| Crystal | Method | Remark | Optical dielectric constant | Static dielectric constant (electronic + ionic) |
|---|---|---|---|---|
| Si0.221B0.324N0.456:H glass (32 at.% H, 1.967 g/cm3) | r2SCAN+rVV10 | a learned potential made the glass | 3.55 | 5.61 |